DFT results

Task: estimate the DFT-PBE result for ordered Ga$_{0.25}$In$_{0.75}$As [No. 160].
Answer: volume of the conventional unit cell (hexagonal axes) 675.4 Å³, number of atoms in the cell 24 and volume per atom 28.14 Å³

Task: estimate the SevenNet-0 (machine-learned potential) result for PdNi$_{3}$Nb$_{4}$Hf$_{4}$ [No. 107].
Answer: volume of the conventional unit cell (Z = 2) 413.3 Å³

Q: What does DFT-HSE06 give for Sn$_{2}$TiTaC$_{4}$ [No. 156]?
A: The volume of the conventional unit cell is 117.6 Å³ and the number of formula units Z is 1.

Q: What does DFT-r2SCAN give for ZnMgO$_{2}$ [No. 166]?
A: The volume of the conventional unit cell (hexagonal axes) is 114.1 Å³, the number of formula units Z is 3 and the volume per atom is 9.504 Å³.

Task: estimate the r2SCAN+SOC result for Bi$_{4}$Zr$_{4}$Ag$_{3}$Zn [No. 107].
Answer: volume of the conventional unit cell (24 atoms) 571.5 Å³

Task: estimate the DFT-PBEsol result for Co4PdS5 [I-4].
Answer: volume of the conventional unit cell 291.4 Å³ and number of formula units Z 2

Q: What does DFT-PBEsol give for HgZnSi2Bi4 [I-4]?
A: The volume of the conventional unit cell is 507.5 Å³ and the number of formula units Z is 2.

Task: estimate the r2SCAN+rVV10 result for CaSiN$_{2}$ [No. 29].
Answer: volume of the conventional unit cell (Z = 8) 385.0 Å³ and volume per atom 12.03 Å³

Q: What does SevenNet-0+D3(BJ) (machine-learned potential) give for ScBi$_{2}$SbSe$_{2}$Te$_{4}$ [No. 6]?
A: The volume of the conventional unit cell (Z = 1) is 300.0 Å³.

Q: What does PET-OMAD-S (machine-learned potential) give for InAl$_{2}$Cu$_{3}$O$_{6}$ [No. 12]?
A: The volume of the conventional unit cell is 265.4 Å³ and the number of formula units Z is 2.

Q: What does DFT-PBEsol give for RhAg2Cu2Al5 [Cm]?
A: The volume of the conventional unit cell is 303.7 Å³ and the number of atoms in the cell is 20.

Task: estimate the GFN1-xTB (tight binding) result for WPt7 [I4/mmm].
Answer: volume of the conventional unit cell (Z = 2) 275.7 Å³

Task: estimate the DFT-r2SCAN result for Li2HfN2 [P-3m1].
Answer: volume of the conventional unit cell (Z = 1) 49.40 Å³

Q: What does DFT-PBE give for EuBaCs$_{4}$Te$_{4}$ [No. 23]?
A: The volume of the conventional unit cell is 1135 Å³ and the number of formula units Z is 2.

Q: What does DFT-PBEsol give for cubic CrN?
A: The volume of the conventional unit cell (Z = 4) is 67.04 Å³.

Q: What does DFT-r2SCAN give for V5AlC2 [Immm]?
A: The volume of the conventional unit cell (16 atoms) is 182.9 Å³ and the volume per atom is 11.43 Å³.

Q: What does DFT-PBEsol give for ZrCsBr$_{3}$ [No. 194]?
A: The volume of the conventional unit cell is 314.2 Å³ and the number of atoms in the cell is 10.

Q: What does DFT-r2SCAN give for PbSiGe6 [I-4]?
A: The volume of the conventional unit cell (16 atoms) is 389.5 Å³.

Q: What does DFT-PBEsol give for InTe [No. 58]?
A: The volume of the conventional unit cell is 239.7 Å³ and the number of atoms in the cell is 8.

Task: estimate the r2SCAN+rVV10 result for SCl [Aea2].
Answer: volume of the conventional unit cell 423.5 Å³ and number of formula units Z 8

Q: What does DFT-r2SCAN give for Cu$_{4}$TlSe$_{3}$ [No. 123]?
A: The volume of the conventional unit cell (Z = 1) is 155.0 Å³.

Q: What does DFT (LDA) give for AgPdTi$_{2}$ [No. 225] (remark: doubtful)?
A: The volume of the conventional unit cell (16 atoms) is 248.6 Å³.

Task: estimate the DFT-HSE06 result for Al$_{2}$InNP$_{2}$ [No. 44].
Answer: volume of the conventional unit cell (Z = 2) 218.5 Å³

Task: estimate the DFT (LDA) result for AlGa$_{2}$In$_{3}$P$_{6}$ [No. 115].
Answer: volume of the conventional unit cell (12 atoms) 266.8 Å³